DFT results

DFT (r2SCAN) predicts that Y2Pt3AgAl4 (P-4m2) has a states at the Fermi level of 0.57 per eV per atom.
DFT (r2SCAN) predicts that Sr3P2O2S6 (P-3m1) has a mean electron mass of 0.54 electron masses.
DFT (r2SCAN) gives DyNi2Ge2(101) (I4/mmm) (terminated by half a plane of Dy over Ni) a surface energy of 1.60 J/m².
TASK gives BN (F-43m) a median energy of the optical transitions of 13.88 eV.
hybrid DFT (HSE06) gives NaLu(SO4)2 (P21/m) a calculated band gap of 7.83 eV.
r2SCAN+U+rVV10 gives K2CoI4 (P21/m) a mean electron mass of 18.00 electron masses.
r2SCAN+D3(BJ) gives ScZnRhO4 (Imma) (+1.5% biaxial strain in the (100) plane) (remark: without LO-TO splitting) a top optical phonon of 647 cm⁻¹.
rev-vdW-DF2 gives CaMg2Cu2(001) (C2/m) (10.0 Å film) (remark: doubtful: it includes the strain energy of another functional's geometry) a surface energy of 0.88 J/m².
r2SCAN+U gives K6Na2MnW6O24·12H2O (R-3m) a net moment of 0.04 μB per atom.
DFT (r2SCAN) predicts that the (111) surface of TiNiIrPt (Pmmm) (ending in TiNiIrPt over TiNiIrPt) has an outer atoms move out from slab middle (Ti) of -0.06 Å, an outer atoms move out from slab middle (Ni) of -0.06 Å, an outer atoms move out from slab middle (Ir) of -0.06 Å and an outer atoms move out from slab middle (Pt) of -0.01 Å.
SCAN+rVV10 predicts that ordered Hf0.5Ti0.5S2 (P-3m1) (+2.4% biaxial strain in the (0001) plane) has a volume of 21.7 Å³ per atom.
DFT (r2SCAN) predicts that Na8Sn4O11 (P1) has a nearest neighbours (Sn–O) of 2.09 Å and a nearest neighbours (Na–O) of 2.28 Å.
hybrid DFT (HSE06) gives a missing O atom (VO) in ordered Ga1.75Al0.25O3 (P-1) (site 2i at 0.45 0.22 0.44) (remark: further charges may be stable) a transition level above valence band (+2/0) of 2.93 eV and a transition level below conduction band (+2/0) of 1.44 eV.
DFT (r2SCAN) gives the (213) surface of Ti3Mn2Rh (P4/mmm) a work function of 3.80 eV.
r2SCAN+U predicts that Ba3NiTa2O9 (P-3m1) (at 300 K) has a cubic forces at classical thermal displacements percent of harmonic of 14, a four phonon percent of heat carrying phonons scattering of 6 and a tunnelling percent of conductivity of 6.
DFT (r2SCAN) predicts that La3RhO6 (R-3) has a bulk modulus of 126 GPa.